DFT results

Ba3SrZn2W2O12 [R3m] / r2SCAN / largest longitudinal e 0.38 C/m² / largest longitudinal d 2.1 pC/N / largest shear d 3.7 pC/N / size of hydrostatic d 0.3 pC/N / largest longitudinal g 6.6 mV m/N / largest thickness coupling k2 0.2 %
monoclinic Dy2O3 [C2/m], Dy vacancy, site 4i at 0.19 0 0.14 / HSE06 (remark: 4f levels left out) / transition level above valence band (-1/-2) 1.33 eV / transition level below conduction band (-1/-2) 4.23 eV / transition level above valence band (-2/-3) 1.40 eV / transition level below conduction band (-2/-3) 4.15 eV